First-principles data

According to r2SCAN+U, Ba2FeHfO6 in Fm-3m has a shear modulus of 74.1 GPa, a Young's modulus E of 191 GPa, a Poisson ratio (ν) of 0.29, a ρ_calc of 7.47 g/cm3, a bulk modulus B of 153 GPa and a universal anisotropy factor A_U of 0.90.
At the r²SCAN level, KPt3Si in P4mm shows a shear modulus of 52 GPa and a Young's modulus E of 139 GPa.